Calculated properties

When Ba₃BN₃ (space group P4/mmm) is calculated with r²SCAN, the magnetic moment per formula unit is 0.00 μB.

We ran r²SCAN+rVV10 on SnGeTe₂ (space group P2₁/m) and found that its magnetic moment per formula unit is 0.00 μB.

When Cs₂FeBrF₆ (space group I4/mmm) is calculated with HSE12 (remark: another spin order may be lower), the magnetic moment per formula unit is 5.0 μB.

We ran PBEsol+SOC on Ti2Co3Al (space group P4/mmm) (remark: another spin order may be lower) and found that its magnetic moment per formula unit is 1.88 μB.

We ran r²SCAN on TaSiO4 (space group I41/amd) and found that its magnetic moment per formula unit is 0.00 μB.

When MnRu₂Se₅ (space group Cmc2₁) is calculated with r²SCAN, the magnetic moment per formula unit is 0.00 μB.

When mu-phase Ta₇Fe₆ is calculated with r²SCAN, the magnetic moment per formula unit is 0.00 μB.

We ran r²SCAN on BaInO₃ (space group Pm-3m) and found that its magnetic moment per formula unit is 1.0 μB.

We ran r²SCAN+U+rVV10 on Ni₂SiO₆ (space group P-31m) and found that its magnetic moment per formula unit is 0.00 μB.

We ran GGA-PBE on ZnMnO3 (space group R3c) and found that its magnetic moment per formula unit is 0.00 μB.

We ran r²SCAN on RbNbO3 (space group Fd-3m) and found that its magnetic moment per formula unit is 0.00 μB.

We ran r²SCAN on TaNi₄P₂ (space group P4₂/mnm) and found that its magnetic moment per formula unit is 0.00 μB.